Simulation summary

Within PBEsol+DMFT, NbPt3 (P4/mmm) is found to have a γ of 7.784 mJ/(mol K²).

Co5 Fe1 Ga4 (No. 123) was studied in r²SCAN, where its ΔE_hull equals 14 meV per atom, its cohesive energy equals 4.17 eV/atom, its DOS at E_F equals 0.26 per eV per atom, its band-structure Sommerfeld coefficient γ_band equals 6.0 mJ/(mol K²) and its mass density equals 8.98 g/cm³.

Within r²SCAN, Y2RhCu (Fm-3m) is found to have a ΔE_hull of 31 meV per atom, a cohesive energy of 4.95 eV/atom, a DOS at E_F of 0.60 per eV per atom, a band-structure Sommerfeld coefficient γ_band of 5.64 mJ/(mol K²) and a mass density of 7.03 g/cm³.

As1 In1 Te2 Y4 (No. 10) was studied in r²SCAN+rVV10, where its ΔE_hull equals 71 meV per atom, its cohesive energy equals 4.91 eV/atom, its DOS at E_F equals 0.24 per eV per atom, its band-structure Sommerfeld coefficient γ_band equals 4.64 mJ/(mol K²), its mass density equals 5.91 g/cm³ and its formation energy per atom including spin-orbit coupling equals -1.394 eV/atom.

C40 NbGe2 was studied in r²SCAN, quasi-harmonic to first order, at constant pressure, with the electrons' part, if any, where its r2SCAN-calculated heat capacity Cp at 300 K equals 72.3 J/(mol K).

a-ZrO2-Al2O3-HfO2 (23.8 mol% HfO2 and 19 mol% Al2O3, balance ZrO2) was studied in r²SCAN+rVV10 (remark: a learned potential made the glass), where its vibrational entropy at 300 K equals 2.09 k_B per atom and its ZPVE equals 74.5 meV per atom.

K3 Np1 Pb2 Se6 (No. 12) was studied in r²SCAN+rVV10, where its ΔE_hull equals 9 meV per atom, its cohesive energy equals 3.73 eV/atom, its DOS at E_F equals 0.31 per eV per atom, its band-structure Sommerfeld coefficient γ_band equals 8.6 mJ/(mol K²), its mass density equals 5.69 g/cm³ and its formation energy per atom including spin-orbit coupling equals -1.188 eV/atom.

Within r²SCAN, Al3 Ca1 Sc5 (No. 193) is found to have a ΔE_hull of 59 meV per atom, a cohesive energy of 3.96 eV/atom, a DOS at E_F of 0.73 per eV per atom, a band-structure Sommerfeld coefficient γ_band of 15.57 mJ/(mol K²) and a mass density of 2.86 g/cm³.

cubic antiperovskite Sr3SiO (No. 221) was studied in r²SCAN+rVV10, where its ΔE_hull equals 12 meV per atom, its cohesive energy equals 4.22 eV/atom, its DOS at E_F equals 0.004 per eV per atom, its band-structure Sommerfeld coefficient γ_band equals 0.040 mJ/(mol K²) and its mass density equals 4.04 g/cm³.

BaSr6Mg (Amm2) was studied in r²SCAN, where its ΔE_hull equals 34 meV per atom, its cohesive energy equals 1.81 eV/atom, its DOS at E_F equals 0.74 per eV per atom, its band-structure Sommerfeld coefficient γ_band equals 13.84 mJ/(mol K²) and its mass density equals 2.72 g/cm³.

Within r²SCAN, Sc4C2PH (Cmcm) is found to have a ΔE_hull of 0.0 meV per atom, a cohesive energy of 5.63 eV/atom, a DOS at E_F of 0.007 per eV per atom, a band-structure Sommerfeld coefficient γ_band of 0.136 mJ/(mol K²) and a mass density of 3.52 g/cm³.

Within r²SCAN, Cr1 Pd8 (No. 139) is found to have a ΔE_hull of 0.0 meV per atom, a cohesive energy of 4.11 eV/atom, a DOS at E_F of 1.69 per eV per atom, a band-structure Sommerfeld coefficient γ_band of 35.82 mJ/(mol K²) and a mass density of 11.26 g/cm³.

Within r²SCAN+rVV10, Bi2 O1 S2 (No. 129) is found to have a vibrational entropy at 50 K of 26.5 J/(mol K), a vibrational entropy at 100 K of 68.5 J/(mol K), a vibrational entropy at 200 K of 132.0 J/(mol K), a vibrational entropy at 298 K of 176.0 J/(mol K), a vibrational entropy at 600 K of 259.5 J/(mol K) and a vibrational entropy at 1000 K of 322.5 J/(mol K).

Within PET-OMAD-S (machine-learned potential), NbPt (Pmma) is found to have a frequency of the lowest Γ-point optical mode (negative values denote imaginary frequencies) of 92.51 cm⁻¹, a directionally averaged linear coefficient of thermal expansion (CTE) at 300 K of 8.274 ×10⁻⁶ K⁻¹, an overall Grueneisen parameter (T = 300 K) of 2.244, a C_p at 300 K of 48.54 J/(mol K) and a third-law entropy at 298.15 K of 71.42 J/(mol K).

CuAu6 (P4/mmm) was studied in r²SCAN, where its ΔE_hull equals 64 meV per atom, its cohesive energy equals 3.45 eV/atom, its DOS at E_F equals 0.23 per eV per atom, its band-structure Sommerfeld coefficient γ_band equals 3.78 mJ/(mol K²), its mass density equals 16.35 g/cm³ and its formation energy per atom including spin-orbit coupling equals 0.039 eV/atom.

Within r²SCAN, V2CuGa (Pmmm) is found to have a ΔE_hull of 37 meV per atom, a cohesive energy of 4.20 eV/atom, a DOS at E_F of 0.46 per eV per atom, a band-structure Sommerfeld coefficient γ_band of 4.36 mJ/(mol K²) and a mass density of 7.30 g/cm³.

Within r²SCAN, Al1 B2 Fe5 Ta2 (No. 127) is found to have a ΔE_hull of 138 meV per atom, a cohesive energy of 5.82 eV/atom, a DOS at E_F of 0.34 per eV per atom, a band-structure Sommerfeld coefficient γ_band of 8.1 mJ/(mol K²), a mass density of 10.66 g/cm³ and a formation energy per atom including spin-orbit coupling of -0.302 eV/atom.

Within r²SCAN, Ga5 Ni3 Zr2 (No. 36) is found to have a ΔE_hull of 19 meV per atom, a cohesive energy of 4.53 eV/atom, a DOS at E_F of 0.36 per eV per atom, a band-structure Sommerfeld coefficient γ_band of 8.6 mJ/(mol K²) and a mass density of 7.86 g/cm³.

Fe1 Nb1 (No. 166) was studied in r²SCAN, where its ΔE_hull equals 5 meV per atom, its cohesive energy equals 5.57 eV/atom, its DOS at E_F equals 0.76 per eV per atom, its band-structure Sommerfeld coefficient γ_band equals 3.60 mJ/(mol K²) and its mass density equals 8.37 g/cm³.

Within r²SCAN, Al2 Co1 Rh1 (No. 225) is found to have a frequency of the lowest Γ-point optical mode (negative values denote imaginary frequencies) of 229.7 cm⁻¹, a directionally averaged linear coefficient of thermal expansion (CTE) at 300 K of 8.445 ×10⁻⁶ K⁻¹, an overall Grueneisen parameter (T = 300 K) of 1.754, a C_p at 300 K of 89.08 J/(mol K) and a third-law entropy at 298.15 K of 91.60 J/(mol K).

Within r²SCAN+rVV10, Cr1 Pt1 Se4 (No. 12) is found to have a ΔE_hull of 37 meV per atom, a cohesive energy of 3.98 eV/atom, a DOS at E_F of 0.39 per eV per atom, a band-structure Sommerfeld coefficient γ_band of 5.46 mJ/(mol K²), a mass density of 7.57 g/cm³ and a formation energy per atom including spin-orbit coupling of -0.531 eV/atom.

Within r²SCAN, LaRu2Ga3 (Cmcm) is found to have a ΔE_hull of 0.0 meV per atom, a cohesive energy of 4.71 eV/atom, a DOS at E_F of 0.54 per eV per atom, a band-structure Sommerfeld coefficient γ_band of 7.56 mJ/(mol K²) and a mass density of 8.32 g/cm³.

Within r²SCAN, P2 Sc6 Zn1 (No. 189) is found to have a ΔE_hull of 70 meV per atom, a cohesive energy of 4.42 eV/atom, a DOS at E_F of 0.46 per eV per atom, a band-structure Sommerfeld coefficient γ_band of 9.63 mJ/(mol K²) and a mass density of 3.73 g/cm³.

Fe1 Mg2 O6 Ta1 (No. 146) was studied in r²SCAN+U, where its vibrational entropy at 50 K equals 6 J/(mol K), its vibrational entropy at 100 K equals 30 J/(mol K), its vibrational entropy at 200 K equals 99 J/(mol K), its vibrational entropy at 298 K equals 165 J/(mol K), its vibrational entropy at 600 K equals 313 J/(mol K) and its vibrational entropy at 1000 K equals 435 J/(mol K).

Pt2 Sn1 Y2 (No. 65) was studied in r²SCAN, where its ΔE_hull equals 72 meV per atom, its cohesive energy equals 5.75 eV/atom, its DOS at E_F equals 0.50 per eV per atom, its band-structure Sommerfeld coefficient γ_band equals 5.85 mJ/(mol K²), its mass density equals 10.13 g/cm³ and its formation energy per atom including spin-orbit coupling equals -1.155 eV/atom.

Co1 Ni2 S3 (No. 156) was studied in r²SCAN, where its ΔE_hull equals 61 meV per atom, its cohesive energy equals 4.25 eV/atom, its DOS at E_F equals 0.47 per eV per atom, its band-structure Sommerfeld coefficient γ_band equals 6.66 mJ/(mol K²) and its mass density equals 4.59 g/cm³.

Co1 Ni2 Pd1 Te6 (No. 146) was studied in r²SCAN, where its ΔE_hull equals 74 meV per atom, its cohesive energy equals 3.35 eV/atom, its DOS at E_F equals 0.55 per eV per atom, its band-structure Sommerfeld coefficient γ_band equals 12.9 mJ/(mol K²), its mass density equals 7.85 g/cm³ and its formation energy per atom including spin-orbit coupling equals -0.168 eV/atom.

Ca2 Cu1 Ga7 (No. 99) was studied in r²SCAN, where its ΔE_hull equals 0.0 meV per atom, its cohesive energy equals 3.23 eV/atom, its DOS at E_F equals 0.20 per eV per atom, its band-structure Sommerfeld coefficient γ_band equals 4.7 mJ/(mol K²) and its mass density equals 5.55 g/cm³.

InMnGaH6 (P312) was studied in PBEsol+DMFT, where its γ equals 38.502 mJ/(mol K²).

Ga1 Ni3 Ta2 (No. 194) was studied in r²SCAN, where its ΔE_hull equals 32 meV per atom, its cohesive energy equals 5.79 eV/atom, its DOS at E_F equals 0.97 per eV per atom, its band-structure Sommerfeld coefficient γ_band equals 13.80 mJ/(mol K²), its mass density equals 12.73 g/cm³ and its formation energy per atom including spin-orbit coupling equals -0.335 eV/atom.

In1 N3 Ti4 (No. 194) was studied in r²SCAN+DMFT at 600 K with a fixed double counting, where its magnetic-ion contribution to the states at the poorer edge of the DMFT gap (0 if there is no gap or a wide band sets it) equals 0.00 % and its electronic heat capacity coefficient by DMFT equals 4.72 mJ/(mol K²).

P1 Sc1 Te1 (No. 62) was studied in r²SCAN, where its ΔE_hull equals 97 meV per atom, its cohesive energy equals 4.31 eV/atom, its DOS at E_F equals 0.05 per eV per atom, its band-structure Sommerfeld coefficient γ_band equals 0.36 mJ/(mol K²), its mass density equals 5.31 g/cm³ and its formation energy per atom including spin-orbit coupling equals -1.077 eV/atom.